* KScSeS [R3m]: DFT-HSE06 theoretical minimum direct band gap 3.28 eV, theoretical band gap with SOC 2.33 eV, theoretical spin-orbit-corrected direct band-gap energy 3.16 eV